- ZnGeTe (#156): DFT (PBEsol) cell volume V 65.52 Å³, number of formula units Z 1, volume per atom 21.84 Å³
- NiV2O4 (#74): DFT (r2SCAN) cell volume V (28 atoms) 291.5 Å³, volume per atom 10.41 Å³
- rubidium chlorate (RbClO3) (#160): MS2 cell volume V (hexagonal axes, Z = 3) 263.9 Å³
- InAl6Sb7 (R3): DFT (PBEsol) cell volume V (hexagonal axes, 42 atoms) 1260 Å³, volume per atom 30.01 Å³
- Te8S (#5): DFT (r2SCAN) cell volume V (Z = 2) 643.3 Å³
- In4PAs2Sb (#8): DFT (PBEsol) cell volume V (16 atoms) 469.4 Å³, volume per atom 29.34 Å³
- Ga3AlN2P2 (#38): DFT (r2SCAN) cell volume V (16 atoms) 244.5 Å³
- HoRhCoIn4 (Pnma): DFT (PBE) cell volume V (Z = 4) 577.9 Å³, volume per atom 20.64 Å³
- Eu2(CN2)Cl2 (#12): DFT (r2SCAN) cell volume V 287.1 Å³, number of atoms in the cell 14, volume per atom 20.51 Å³
- LiSc2Mg8 (#139): DFT (r2SCAN) cell volume V (22 atoms) 489.1 Å³
- In7P5As2 (#160): GFN1-xTB (tight binding) cell volume V (hexagonal axes, 42 atoms) 1133 Å³
- SrHg2Sn2 (I4/mmm): DFT (r2SCAN) cell volume V (Z = 2) 285.0 Å³, volume per atom 28.50 Å³
- Ta2NbWO6 (#146): DFT (PBEsol) cell volume V (hexagonal axes) 333.5 Å³, number of atoms in the cell 30
- NaTi2O4 (#227): DFT (PBE) cell volume V (Z = 8) 661.2 Å³
- CsAu5Si2P8 (Pm): DFT (r2SCAN) cell volume V (Z = 1) 371.7 Å³
- RhCo2 (#12): DFT (PBEsol) cell volume V 139.0 Å³, number of atoms in the cell 12, volume per atom 11.58 Å³
- Ag6CdO8 (#225): DFT (r2SCAN) cell volume V (Z = 4) 965.4 Å³
- BaSr3Si2 (#26): DFT (r2SCAN) cell volume V (12 atoms) 417.6 Å³, volume per atom 34.80 Å³
- LaTiNi2Ge2 (#164): SevenNet-l3i5 (machine-learned potential) cell volume V (Z = 1) 104.5 Å³
- ScGaF6 (#148): PET-MAD-S 1.6 (machine-learned potential) cell volume V (hexagonal axes) 319.8 Å³, number of atoms in the cell 24
- KCu2Se2 (I4/mmm): DFT (PBEsol) cell volume V 207.4 Å³, number of atoms in the cell 10
- gallium antimonide (GaSb): PET-OMAD-S (machine-learned potential) cell volume V (Z = 4) 228.1 Å³
- MgGa2SiN4 (I-42m): DFT (r2SCAN) cell volume V (16 atoms) 175.4 Å³
- YAlN2 (#166): AM05 cell volume V (hexagonal axes) 136.3 Å³, number of atoms in the cell 12
- monoclinic arsenic triselenide: r2SCAN+rVV10 cell volume V 523.0 Å³, number of atoms in the cell 20
- HfZrTi2O8 (#6): PET-OMat-S (machine-learned potential) cell volume V 228.2 Å³, number of atoms in the cell 12
- Al2VO5 (#63): DFT (r2SCAN) cell volume V (32 atoms) 321.0 Å³, volume per atom 10.03 Å³
- YTi2Al4 (#139): mBEEF cell volume V 254.8 Å³, number of atoms in the cell 14
- GaSiO3 (#162): MS-PBEl cell volume V (Z = 2) 117.7 Å³
- LaNi4Sn (#187): DFT (PBEsol) cell volume V (Z = 1) 94.80 Å³, volume per atom 15.80 Å³
- CaTaN2 (#194): DFT (PBEsol) cell volume V 94.32 Å³, number of formula units Z 2
- SnGe3Se3Te (#6): rev-vdW-DF2 cell volume V 204.9 Å³, number of formula units Z 1